According to r²SCAN+rVV10, bismuth(0001)/ML α-In₂Se₃ (tetrahedral indium down) has a unrelaxed work of separation of 0.247 J/m², a spacing of 3.374 Å, a work function of the contact of 4.173 eV and a change of vacuum level on adding the sheet of 1.517 eV. According to r²SCAN+rVV10, copper(110)/ML tin diselenide (remark: the sheet didn't stay whole) has a unrelaxed work of separation of 3.518 J/m², a spacing of 1.561 Å, a work function of the contact of 4.502 eV and a change of vacuum level on adding the sheet of 0.844 eV. At the r²SCAN+rVV10 level, rhodium(100)/ML tungsten disulfide shows a unrelaxed work of separation of 1.690 J/m², a spacing of 2.208 Å, a work function of the contact of 5.203 eV and a change of vacuum level on adding the sheet of -0.458 eV. At the r²SCAN+rVV10 level, monolayer PbI2 on Tl(0001) shows a unrelaxed work of separation of 0.269 J/m², a spacing of 3.43 Å, a work function of the contact of 3.58 eV and a change of vacuum level on adding the sheet of 0.113 eV. At the r²SCAN+rVV10 level, Cu₃Au(111)/ML phosphorene shows a unrelaxed work of separation of 1.20 J/m², a spacing of 2.34 Å, a work function of the contact of 4.99 eV and a change of vacuum level on adding the sheet of -0.399 eV. According to r²SCAN+rVV10, titanium(101̄1)/ML tin monosulfide (remark: the sheet didn't stay whole) has a unrelaxed work of separation of 5.126 J/m², a work function of the contact of 4.150 eV and a change of vacuum level on adding the sheet of 0.218 eV. At the r²SCAN+rVV10 level, monolayer PbI2 on TiTe2 shows a unrelaxed work of separation of 0.189 J/m², a spacing of 3.72 Å, a work function of the contact of 5.03 eV and a change of vacuum level on adding the sheet of -0.101 eV. According to r²SCAN+rVV10, rhodium(110)/ML indium monoselenide (remark: the sheet didn't stay whole) has a unrelaxed work of separation of 2.026 J/m², a spacing of 2.01 Å and a work function of the contact of 4.561 eV. According to r²SCAN+rVV10, monolayer GeS on TiS2 has a unrelaxed work of separation of 0.323 J/m², a spacing of 3.069 Å, a work function of the contact of 5.914 eV and a change of vacuum level on adding the sheet of -0.567 eV. At the r²SCAN+rVV10 level, monolayer TiS3 on 1T-TaSe2 shows a unrelaxed work of separation of 0.304 J/m², a spacing of 3.33 Å, a work function of the contact of 4.83 eV and a change of vacuum level on adding the sheet of 0.301 eV. At the r²SCAN+rVV10 level, palladium(111)/ML bismuth oxyiodide shows a unrelaxed work of separation of 0.888 J/m², a spacing of 2.47 Å, a work function of the contact of 5.32 eV and a change of vacuum level on adding the sheet of -0.789 eV. At the r²SCAN+rVV10 level, Ta₂Se/ML tungsten disulfide shows a unrelaxed work of separation of 0.346 J/m², a spacing of 3.30 Å, a work function of the contact of 3.76 eV and a change of vacuum level on adding the sheet of 0.315 eV. According to r²SCAN+rVV10, monolayer WS2 on Fe(100) has a unrelaxed work of separation of 1.01 J/m², a spacing of 2.30 Å, a work function of the contact of 3.84 eV and a change of vacuum level on adding the sheet of 0.517 eV. At the r²SCAN+rVV10 level, niobium diselenide/ML molybdenum disulfide shows a unrelaxed work of separation of 0.306 J/m², a spacing of 3.35 Å, a work function of the contact of 5.79 eV and a change of vacuum level on adding the sheet of -0.157 eV. At the r²SCAN+rVV10 level, silver(111)/ML phosphorene shows a unrelaxed work of separation of 0.863 J/m², a spacing of 2.688 Å, a work function of the contact of 4.646 eV and a change of vacuum level on adding the sheet of -0.050 eV. At the r²SCAN+rVV10 level, monolayer MoSSe (S side down) on Cr(110) shows a unrelaxed work of separation of 2.103 J/m², a spacing of 2.05 Å, a work function of the contact of 4.971 eV and a change of vacuum level on adding the sheet of -0.703 eV. At the r²SCAN+rVV10 level, monolayer SnO on TaN(110) (remark: the sheet didn't stay whole) shows a unrelaxed work of separation of 1.914 J/m², a spacing of 2.488 Å, a work function of the contact of 4.296 eV and a change of vacuum level on adding the sheet of -0.395 eV. At the r²SCAN+rVV10 level, monolayer PdS2 on Ag(110) shows a unrelaxed work of separation of 0.827 J/m², a spacing of 2.315 Å, a work function of the contact of 4.229 eV and a change of vacuum level on adding the sheet of 0.198 eV. According to r²SCAN+rVV10, molybdenum disilicide (110)/ML MoSSe (S side down) has a unrelaxed work of separation of 1.027 J/m², a spacing of 2.607 Å, a work function of the contact of 4.132 eV and a change of vacuum level on adding the sheet of -0.079 eV. According to r²SCAN+rVV10, gold(100)/ML WSi₂N₄ has a unrelaxed work of separation of 0.487 J/m², a spacing of 3.11 Å, a work function of the contact of 5.14 eV and a change of vacuum level on adding the sheet of -0.786 eV. At the r²SCAN+rVV10 level, arsenic(011̄2)/ML platinum disulfide shows a unrelaxed work of separation of 0.350 J/m², a spacing of 3.188 Å, a work function of the contact of 4.525 eV and a change of vacuum level on adding the sheet of 0.370 eV. According to r²SCAN+rVV10, zirconium silicon telluride/ML h-BN has a unrelaxed work of separation of 0.257 J/m², a spacing of 3.61 Å, a work function of the contact of 4.898 eV and a change of vacuum level on adding the sheet of -0.193 eV. According to r²SCAN+rVV10, niobium disulfide/ML antimonene has a unrelaxed work of separation of 0.371 J/m², a spacing of 3.035 Å, a work function of the contact of 6.252 eV and a change of vacuum level on adding the sheet of -1.336 eV. According to r²SCAN+rVV10, niobium diselenide/ML WSSe (S side down) has a unrelaxed work of separation of 0.303 J/m², a spacing of 3.34 Å, a work function of the contact of 5.754 eV and a change of vacuum level on adding the sheet of -0.971 eV. At the r²SCAN+rVV10 level, monolayer ZrSe2 on W(110) (remark: the sheet didn't stay whole) shows a unrelaxed work of separation of 2.183 J/m², a spacing of 2.242 Å, a work function of the contact of 4.919 eV and a change of vacuum level on adding the sheet of -0.029 eV. According to r²SCAN+rVV10, titanium ditelluride/ML WSSe (Se side down) has a unrelaxed work of separation of 0.276 J/m², a spacing of 3.65 Å, a work function of the contact of 5.03 eV and a change of vacuum level on adding the sheet of 0.595 eV. According to r²SCAN+rVV10, monolayer ZrNCl on Os(0001) has a unrelaxed work of separation of 0.345 J/m², a spacing of 3.49 Å, a work function of the contact of 5.44 eV and a change of vacuum level on adding the sheet of -0.558 eV. According to r²SCAN+rVV10, platinum(111)/ML bismuth oxybromide has a unrelaxed work of separation of 0.490 J/m², a spacing of 2.94 Å, a work function of the contact of 5.827 eV and a change of vacuum level on adding the sheet of -0.850 eV. According to r²SCAN+rVV10, monolayer SnSe on VSe2 has a unrelaxed work of separation of 0.370 J/m², a spacing of 3.23 Å, a work function of the contact of 5.22 eV and a change of vacuum level on adding the sheet of -0.491 eV. At the r²SCAN+rVV10 level, cobalt disilicide (111)/ML zirconium disulfide shows a unrelaxed work of separation of 0.534 J/m², a spacing of 2.51 Å, a work function of the contact of 5.24 eV and a change of vacuum level on adding the sheet of 0.0345 eV. According to r²SCAN+rVV10, nickel disilicide (110)/ML platinum diselenide has a unrelaxed work of separation of 0.507 J/m², a spacing of 2.87 Å, a work function of the contact of 4.80 eV and a change of vacuum level on adding the sheet of 0.0901 eV. According to r²SCAN+rVV10, monolayer SnSe on 1T-TaS2 has a unrelaxed work of separation of 0.354 J/m², a spacing of 3.16 Å and a work function of the contact of 5.19 eV.